DFT results

Compound  Symmetry  Case  Functional  Result
Tl2AcO  P4/nmm  -  r2SCAN+rVV10  principal EFG component V_zz at the Ac site 3.56 ×10²¹ V/m²; η of the EFG at Ac 0.00; principal EFG component V_zz at the O site 0.67 ×10²¹ V/m²; η of the EFG at O 0.00; magnitude of the O quadrupole coupling constant 0.414 MHz; highest ν_NQR(O) 0.124 MHz
monoclinic Ga2S3  Cc  +3.6% biaxial strain in the (001) plane  GGA-PBEsol  mean in-plane normal stress in the tension-positive convention 1.848 GPa